Gd1 Pb3(111) (Pm-3m); r²SCAN; ΔE_ads of undissociated H2O at the r²SCAN level: -0.80 eV